{"formula": "silver tin telluride AgSnTe3", "sg": "#12", "xc": "r2SCAN+rVV10", "CIELAB lightness L*": 72, "a*": 3, "b* coordinate in CIELAB colour space": 2, "CIE 1976 a,b chroma": 3}
{"formula": "HfZr3Al8", "sg": "R3m", "xc": "r²SCAN", "CIELAB lightness L*": 80, "a*": -1, "b* coordinate in CIELAB colour space": 2, "CIE 1976 a,b chroma": 2}
{"formula": "YPtIn2", "sg": "Cmcm", "xc": "r²SCAN", "CIELAB lightness L*": 78, "a*": 2, "b* coordinate in CIELAB colour space": 2, "CIE 1976 a,b chroma": 2}
{"formula": "tantalum iridium telluride TaIrTe4", "sg": "#8", "xc": "r2SCAN+rVV10", "CIELAB lightness L*": 69, "a*": 3, "b* coordinate in CIELAB colour space": -1, "CIE 1976 a,b chroma": 3}
{"formula": "YMg2Rh4Sn intermetallic", "sg": "#166", "xc": "r²SCAN", "CIELAB lightness L*": 77, "a*": -3, "b* coordinate in CIELAB colour space": 4, "CIE 1976 a,b chroma": 5}
{"formula": "HfNiPtIn", "sg": "F-43m", "xc": "r²SCAN", "CIELAB lightness L*": 71, "a*": 6, "b* coordinate in CIELAB colour space": 1, "CIE 1976 a,b chroma": 6}
{"formula": "RbAg4Br7", "sg": "Immm", "xc": "r2SCAN+rVV10", "CIELAB lightness L*": 24, "a*": 39, "b* coordinate in CIELAB colour space": -6, "CIE 1976 a,b chroma": 40}
{"formula": "TaNb2W intermetallic", "sg": "#123", "xc": "r²SCAN", "CIELAB lightness L*": 78, "a*": 1, "b* coordinate in CIELAB colour space": 1, "CIE 1976 a,b chroma": 1}
{"formula": "Y2Ni3Ru intermetallic", "sg": "#166", "xc": "r²SCAN", "CIELAB lightness L*": 81, "a*": 1, "b* coordinate in CIELAB colour space": 2, "CIE 1976 a,b chroma": 2}
{"formula": "ScIrGa2 intermetallic", "sg": "#11", "xc": "r²SCAN", "CIELAB lightness L*": 77, "a*": 6, "b* coordinate in CIELAB colour space": 5, "CIE 1976 a,b chroma": 8}
{"formula": "strontium gold germanide Sr3Au2Ge2", "sg": "#12", "xc": "r²SCAN", "CIELAB lightness L*": 73, "a*": -4, "b* coordinate in CIELAB colour space": -3, "CIE 1976 a,b chroma": 5}
{"formula": "La6SbS5", "sg": "#12", "xc": "r2SCAN+rVV10", "CIELAB lightness L*": 47, "a*": 1, "b* coordinate in CIELAB colour space": -18, "CIE 1976 a,b chroma": 18}